DFT results

2H-SiC (space group P6$_{3}$mc), point defect V$_{Si}$
functional: r2SCAN with HSE06 band edges
zero-phonon line for electron capture in charge state +2: 1.84 eV
reorganisation energy λ for electron capture by a centre of charge +2: 0.31 eV
average vibrational quantum for electron capture by a centre of charge +2: 90 meV
free-to-bound emission peak (radiative electron capture, initial q = +2): 1.53 eV

fergusonite LaNbO$_{4}$ (space group C2/c), point defect Ti$_{Nb}$
functional: r2SCAN with HSE06 band edges
zero-phonon line for electron capture in charge state 0: 4.35 eV
reorganisation energy λ for electron capture by a centre of charge 0: 1.17 eV
average vibrational quantum for electron capture by a centre of charge 0: 48 meV
lower limit on the Huang–Rhys factor for electron capture by a center of charge 0: 24.4
free-to-bound emission peak (radiative electron capture, initial q = 0): 3.18 eV

BaSr$_{2}$As$_{2}$ (space group P$\bar{3}$m1), point defect As$_{i}$
functional: r2SCAN+rVV10 with HSE06 band edges
zero-phonon line for electron capture in charge state 0: 1.07 eV
reorganisation energy λ for electron capture by a centre of charge 0: 0.30 eV
average vibrational quantum for electron capture by a centre of charge 0: 17 meV
lower limit on the Huang–Rhys factor for electron capture by a center of charge 0: 17.7
classical CC-diagram barrier to nonradiative electron trapping by a defect of charge 0: 0.50 eV
free-to-bound emission peak (radiative electron capture, initial q = 0): 0.77 eV

tetragonal zircon BiVO4 (space group I41/amd), F on O's site
functional: r2SCAN with HSE06 band edges
remark: further charges may be stable
ZPL (h⁺ capture at q = 0): 2.76 eV
⟨ħω⟩ (h⁺ capture, initial q = 0): 75 meV

NaPbB$_{5}$O$_{9}$ (space group P2$_{1}$/c), point defect Dy$_{Na}$
functional: r2SCAN with HSE06 band edges
remark: further charges may be stable
ZPL (h⁺ capture at q = +1): 4.55 eV
relaxation energy E$_{rel}$ (hole capture, initial charge +1): 1.17 eV
⟨ħω⟩ (h⁺ capture, initial q = +1): 69 meV
classical barrier for nonradiative hole capture in charge state +1: 2.44 eV
emission peak energy for radiative hole capture in charge state +1: 3.38 eV
emission FWHM at 300 K for hole capture in charge state +1: 0.72 eV

CsTmZnTe3 (space group Cmcm), Zn vacancy
functional: r2SCAN+rVV10 with HSE06 band edges
remark: further charges may be stable
zero-phonon line for electron capture in charge state -1: 1.42 eV
reorganisation energy λ for electron capture by a centre of charge -1: 0.47 eV
average vibrational quantum for electron capture by a centre of charge -1: 11 meV
lower limit on the Huang–Rhys factor for electron capture by a center of charge -1: 42.3
classical CC-diagram barrier to nonradiative electron trapping by a defect of charge -1: 0.47 eV
free-to-bound emission peak (radiative electron capture, initial q = -1): 0.94 eV

Ga$_{2}$SbP (space group I$\bar{4}$2d), point defect Fe$_{Ga}$
functional: r2SCAN with HSE06 band edges
zero-phonon line for electron capture in charge state 0: 1.05 eV
reorganisation energy λ for electron capture by a centre of charge 0: 0.10 eV
free-to-bound emission peak (radiative electron capture, initial q = 0): 0.96 eV
photoluminescence linewidth at 300 K for recombination of a conduction-band electron with the defect in charge state 0: 0.17 eV

Ca$_{3}$Al$_{2}$As$_{4}$ (space group C2/c), point defect As$_{i}$
functional: r2SCAN with HSE06 band edges
zero-phonon line for electron capture in charge state 0: 1.30 eV
reorganisation energy λ for electron capture by a centre of charge 0: 0.36 eV
average vibrational quantum for electron capture by a centre of charge 0: 27 meV
lower limit on the Huang–Rhys factor for electron capture by a center of charge 0: 13.3
classical CC-diagram barrier to nonradiative electron trapping by a defect of charge 0: 0.62 eV
free-to-bound emission peak (radiative electron capture, initial q = 0): 0.94 eV

GeSiS3 (space group P21/c), As on Ge's site
functional: r2SCAN+rVV10 with HSE06 band edges
ZPL (h⁺ capture at q = 0): 1.57 eV
relaxation energy E$_{rel}$ (hole capture, initial charge 0): 1.33 eV
⟨ħω⟩ (h⁺ capture, initial q = 0): 17 meV
lower bound on the electron–phonon coupling strength (Huang–Rhys S) for hole capture at defect charge 0: 79.4
classical barrier for nonradiative hole capture in charge state 0: 0.01 eV

B$_{4}$C (space group Cm), point defect N$_{C}$, site at 0.57 0 0.92, multiplicity 2, Wyckoff letter a
functional: r2SCAN with HSE06 band edges
ZPL (h⁺ capture at q = -1): 2.33 eV
⟨ħω⟩ (h⁺ capture, initial q = -1): 83 meV
emission peak energy for radiative hole capture in charge state -1: 1.78 eV
emission FWHM at 300 K for hole capture in charge state -1: 0.52 eV

alpha-TeO$_{2}$, point defect Sn$_{Te}$
functional: r2SCAN with HSE06 band edges
remark: further charges may be stable
ZPL (h⁺ capture at q = -1): 2.31 eV
relaxation energy E$_{rel}$ (hole capture, initial charge -1): 1.09 eV
⟨ħω⟩ (h⁺ capture, initial q = -1): 47 meV
lower bound on the electron–phonon coupling strength (Huang–Rhys S) for hole capture at defect charge -1: 23.4
emission peak energy for radiative hole capture in charge state -1: 1.21 eV

orthorhombic MoO$_{3}$, point defect Mo$_{i}$
functional: r2SCAN+rVV10 with HSE06 band edges
remark: further charges may be stable
zero-phonon line for electron capture in charge state +5: 1.67 eV
reorganisation energy λ for electron capture by a centre of charge +5: 0.15 eV
average vibrational quantum for electron capture by a centre of charge +5: 67 meV
lower limit on the Huang–Rhys factor for electron capture by a center of charge +5: 2.2
classical CC-diagram barrier to nonradiative electron trapping by a defect of charge +5: 3.85 eV
free-to-bound emission peak (radiative electron capture, initial q = +5): 1.52 eV

Rb$_{2}$Li$_{2}$SiO$_{4}$ (space group P$\bar{1}$), point defect N$_{O}$, crystallographic site 2i, (x, y, z) = (0.14, 0.36, 0.61)
functional: r2SCAN with HSE06 band edges
ZPL (h⁺ capture at q = -1): 2.91 eV
relaxation energy E$_{rel}$ (hole capture, initial charge -1): 1.15 eV
⟨ħω⟩ (h⁺ capture, initial q = -1): 74 meV
lower bound on the electron–phonon coupling strength (Huang–Rhys S) for hole capture at defect charge -1: 15.5
classical barrier for nonradiative hole capture in charge state -1: 0.68 eV
emission peak energy for radiative hole capture in charge state -1: 1.76 eV

Zn$_{4}$P$_{6}$N$_{12}$S (space group I$\bar{4}$3m), point defect N$_{Zn}$
functional: r2SCAN with HSE06 band edges
zero-phonon line for electron capture in charge state 0: 3.85 eV
reorganisation energy λ for electron capture by a centre of charge 0: 3.46 eV

Ruddlesden-Popper K$_{3}$Zn$_{2}$F$_{7}$, point defect V$_{K}$, at (0, 0, 0.18) on a 4e lattice site
functional: r2SCAN with HSE06 band edges
remark: further charges may be stable
zero-phonon line for electron capture in charge state 0: 5.12 eV
reorganisation energy λ for electron capture by a centre of charge 0: 1.48 eV
average vibrational quantum for electron capture by a centre of charge 0: 61 meV
lower limit on the Huang–Rhys factor for electron capture by a center of charge 0: 24.2
classical CC-diagram barrier to nonradiative electron trapping by a defect of charge 0: 2.24 eV
free-to-bound emission peak (radiative electron capture, initial q = 0): 3.64 eV

HgCd$_{3}$Te$_{4}$ (space group I$\bar{4}$2m), point defect Fe$_{Cd}$, site multiplicity 2, Wyckoff letter b, coordinates 0, 0, 0.5
functional: r2SCAN+rVV10 with HSE06 band edges
zero-phonon line for electron capture in charge state +1: 0.81 eV
reorganisation energy λ for electron capture by a centre of charge +1: 0.12 eV
free-to-bound emission peak (radiative electron capture, initial q = +1): 0.69 eV
photoluminescence linewidth at 300 K for recombination of a conduction-band electron with the defect in charge state +1: 0.18 eV

Al$_{6}$Ge$_{5}$ (space group R$\bar{3}$c), point defect V$_{Ge}$, at (0.35, 0, 0.25) on a 18e lattice site
functional: r2SCAN with HSE06 band edges
zero-phonon line for electron capture in charge state 0: 0.46 eV
reorganisation energy λ for electron capture by a centre of charge 0: 0.13 eV
average vibrational quantum for electron capture by a centre of charge 0: 24 meV
lower limit on the Huang–Rhys factor for electron capture by a center of charge 0: 5.5
classical CC-diagram barrier to nonradiative electron trapping by a defect of charge 0: 0.20 eV
free-to-bound emission peak (radiative electron capture, initial q = 0): 0.33 eV

Sr$_{3}$WN$_{4}$ (space group Pmn2$_{1}$), point defect Ce$_{Sr}$, site multiplicity 4, Wyckoff letter b, coordinates 0.24, 0.33, 0.5
functional: r2SCAN with HSE06 band edges
remark: further charges may be stable
zero-phonon line for electron capture in charge state +2: 1.94 eV
reorganisation energy λ for electron capture by a centre of charge +2: 0.52 eV
average vibrational quantum for electron capture by a centre of charge +2: 68 meV
lower limit on the Huang–Rhys factor for electron capture by a center of charge +2: 7.7
classical CC-diagram barrier to nonradiative electron trapping by a defect of charge +2: 0.96 eV
free-to-bound emission peak (radiative electron capture, initial q = +2): 1.41 eV

Ba$_{4}$Ga$_{2}$O$_{7}$ (space group P2$_{1}$/c), point defect Ga$_{i}$
functional: r2SCAN with HSE06 band edges
zero-phonon line for electron capture in charge state +2: 2.78 eV
reorganisation energy λ for electron capture by a centre of charge +2: 1.13 eV
average vibrational quantum for electron capture by a centre of charge +2: 54 meV
classical CC-diagram barrier to nonradiative electron trapping by a defect of charge +2: 0.60 eV
free-to-bound emission peak (radiative electron capture, initial q = +2): 1.65 eV
photoluminescence linewidth at 300 K for recombination of a conduction-band electron with the defect in charge state +2: 0.66 eV

Na$_{2}$HgO$_{2}$ (space group I4/mmm), point defect N$_{O}$
functional: r2SCAN with HSE06 band edges
ZPL (h⁺ capture at q = -1): 2.44 eV
relaxation energy E$_{rel}$ (hole capture, initial charge -1): 0.51 eV
⟨ħω⟩ (h⁺ capture, initial q = -1): 47 meV
lower bound on the electron–phonon coupling strength (Huang–Rhys S) for hole capture at defect charge -1: 10.7
classical barrier for nonradiative hole capture in charge state -1: 1.84 eV
emission peak energy for radiative hole capture in charge state -1: 1.93 eV

In$_{2}$MoO$_{4}$(TeO$_{3}$)$_{2}$ (space group P2$_{1}$/c), point defect Sb$_{Te}$, at (0.19, 0.19, 0.47) on a 4e lattice site
functional: r2SCAN+rVV10 with HSE06 band edges
zero-phonon line for electron capture in charge state 0: 2.24 eV
reorganisation energy λ for electron capture by a centre of charge 0: 0.97 eV
average vibrational quantum for electron capture by a centre of charge 0: 56 meV
lower limit on the Huang–Rhys factor for electron capture by a center of charge 0: 17.2
classical CC-diagram barrier to nonradiative electron trapping by a defect of charge 0: 0.42 eV
free-to-bound emission peak (radiative electron capture, initial q = 0): 1.28 eV

ScAsS$_{3}$ (space group Pnma), point defect Ni$_{Sc}$
functional: r2SCAN+rVV10 with HSE06 band edges
zero-phonon line for electron capture in charge state +1: 0.96 eV
reorganisation energy λ for electron capture by a centre of charge +1: 0.51 eV
average vibrational quantum for electron capture by a centre of charge +1: 30 meV
lower limit on the Huang–Rhys factor for electron capture by a center of charge +1: 17.2
classical CC-diagram barrier to nonradiative electron trapping by a defect of charge +1: 0.10 eV
free-to-bound emission peak (radiative electron capture, initial q = +1): 0.45 eV

Sr4Nb2O9 (space group P63/m), Mn on Nb's site
functional: r2SCAN with HSE06 band edges
zero-phonon line for electron capture in charge state 0: 3.64 eV
reorganisation energy λ for electron capture by a centre of charge 0: 1.00 eV
average vibrational quantum for electron capture by a centre of charge 0: 68 meV
lower limit on the Huang–Rhys factor for electron capture by a center of charge 0: 14.7
classical CC-diagram barrier to nonradiative electron trapping by a defect of charge 0: 1.75 eV
free-to-bound emission peak (radiative electron capture, initial q = 0): 2.64 eV

La$_{3}$BO$_{3}$N$_{2}$ (space group Pnma), point defect C$_{N}$, 4c site (0.24, 0.25, 0.3)
functional: r2SCAN with HSE06 band edges
ZPL (h⁺ capture at q = -1): 1.56 eV
relaxation energy E$_{rel}$ (hole capture, initial charge -1): 0.65 eV
⟨ħω⟩ (h⁺ capture, initial q = -1): 60 meV
lower bound on the electron–phonon coupling strength (Huang–Rhys S) for hole capture at defect charge -1: 10.9
classical barrier for nonradiative hole capture in charge state -1: 0.31 eV
emission peak energy for radiative hole capture in charge state -1: 0.90 eV